GGA-PBE run on In4PAs2Sb (#25) finished: unit-cell volume = 243.0 Å³, number of atoms in the cell = 8, volume per atom = 30.37 Å³